Computed values

Pr2Fe17C3 in R-3m, no. 166 by r2SCAN -> magnetic moment at the praseodymium sites with 4f moments omitted -0.13 μB, magnetic moment at the carbon sites with 4f moments omitted -0.16 μB